DFT results

GeIrS3 (P2_1/m, monoclinic) / r²SCAN+rVV10 / hull distance 107 meV/atom / atomization energy per atom 4.57 eV/atom / DOS at the Fermi level 0.25 per eV per atom / bare Sommerfeld coefficient 2.90 mJ/(mol K²) / crystal density 6.40 g/cm^3 / formation energy with SOC -0.394 eV/atom
Ga4Ni8HfMg3 (Pm-3m, cubic) / r²SCAN, quasi-harmonic to first order, at constant pressure, with the electrons' part, if any / Cp(300 K) from r2SCAN 389 J/(mol K)
Y2GeTe4 (C2/m, monoclinic) / r²SCAN+rVV10, harmonic / r2SCAN ratio of the top to the bottom of the first phonon gap (1 if gapless) 1 / zero-point vibrational energy (ZPVE) from the r2SCAN meta-GGA 19.2 meV/atom / harmonic vibrational entropy at 298 K from r2SCAN 315.0 J/(mol K)
Ce3LaO4 (Pm-3m, cubic) / r²SCAN+U / hull distance 6 meV/atom / DOS at the Fermi level 0.50 per eV per atom / bare Sommerfeld coefficient 9.44 mJ/(mol K²) / crystal density 7.87 g/cm^3
Ga5RuY (P4/mmm, tetragonal) / DFT (r2SCAN) / hull distance 41 meV/atom / atomization energy per atom 4.03 eV/atom / DOS at the Fermi level 0.31 per eV per atom / bare Sommerfeld coefficient 5.11 mJ/(mol K²) / crystal density 7.09 g/cm^3
SnNi2 (P6_3/mmc, hexagonal) / r²SCAN, harmonic, at constant volume / isochoric heat capacity at 298 K from r2SCAN harmonic lattice dynamics 71.1 J/(mol K)
GaMgPr (P-62m, hexagonal) / DFT (r2SCAN) / hull distance 0.0 meV/atom / DOS at the Fermi level 0.12 per eV per atom / bare Sommerfeld coefficient 0.87 mJ/(mol K²) / crystal density 5.27 g/cm^3
Pd2LaP2 (I4/mmm, tetragonal) / DFT (r2SCAN) / hull distance 17 meV/atom / atomization energy per atom 4.87 eV/atom / DOS at the Fermi level 0.29 per eV per atom / bare Sommerfeld coefficient 3.40 mJ/(mol K²) / crystal density 7.79 g/cm^3
VCa2O3 (Immm, orthorhombic) / r²SCAN+U / CV,m at 50 K 8.4 J/(mol K) / CV,m at 100 K 43.8 J/(mol K) / CV,m at 200 K 99.0 J/(mol K) / CV,m at 298 K 122.4 J/(mol K) / CV,m at 600 K 142.2 J/(mol K) / CV,m at 1000 K 147.0 J/(mol K)
RuFeZr2 (Fm-3m, cubic) / DFT (r2SCAN) / hull distance 74 meV/atom / atomization energy per atom 5.95 eV/atom / DOS at the Fermi level 0.41 per eV per atom / bare Sommerfeld coefficient 3.88 mJ/(mol K²) / crystal density 8.37 g/cm^3
Ti4AuZn (P4/mmm) / DFT (r2SCAN) / hull distance 65 meV/atom / atomization energy per atom 4.22 eV/atom / DOS at the Fermi level 0.64 per eV per atom / bare Sommerfeld coefficient 9.12 mJ/(mol K²) / crystal density 7.61 g/cm^3 / formation energy with SOC -0.293 eV/atom
Pt4NiSr2Sb3 (P-4m2, tetragonal) / DFT (r2SCAN) / hull distance 37 meV/atom / atomization energy per atom 4.61 eV/atom / DOS at the Fermi level 0.53 per eV per atom / bare Sommerfeld coefficient 12.4 mJ/(mol K²) / crystal density 10.42 g/cm^3 / formation energy with SOC -0.715 eV/atom